First-principles data

[r2SCAN+D3(BJ)] W2TaS6 [Cm, No. 8]: conventional cell volume = 329.2 Å³, number of formula units Z = 2, volume per atom = 18.29 Å³
[MACE-MPA-0 (machine-learned potential)] SnY4La4Ge3C2 [Amm2, No. 38]: volume of the unit cell = 737.5 Å³, number of formula units Z = 2
[PBEsol] TiCaB4 [P6/mmm, No. 191]: cell volume V = 59.90 Å³, number of formula units Z = 1
[r2SCAN] NiAs-type cobalt monoantimonide: unit cell volume = 66.96 Å³, number of formula units Z = 2, volume per atom = 16.74 Å³
[r2SCAN] V16CuSi7O56 [R-3, No. 148]: unit-cell volume (hexagonal axes, Z = 3) = 3252 Å³, volume per atom = 13.55 Å³
[MACE-MPA-0 (machine-learned potential)] antiperovskite SnBa3O [Pm-3m, No. 221]: cell volume (5 atoms) = 165.8 Å³, volume per atom = 33.16 Å³
[r2SCAN+rVV10] SrFeO2 [P4/mmm]: volume of the conventional unit cell (Z = 1) = 53.81 Å³
[r2SCAN] MnSmNaO4 [I4mm, No. 107]: unit cell volume (14 atoms) = 161.3 Å³, volume per atom = 11.52 Å³
[MACE-MPA-0 (machine-learned potential)] strontium titanium trioxide [P4mm, No. 99]: volume of the conventional unit cell = 61.73 Å³, number of formula units Z = 1
[r2SCAN] Al2SiC [R3m, No. 160]: unit cell volume (hexagonal axes, 24 atoms) = 336.7 Å³, volume per atom = 14.03 Å³
[PBEsol] RuCuAl4 [I422]: cell volume (Z = 2) = 180.7 Å³, volume per atom = 15.06 Å³
[r2SCAN] Ti3VWC5 [R3m]: unit cell volume (hexagonal axes, 30 atoms) = 298.1 Å³, volume per atom = 9.935 Å³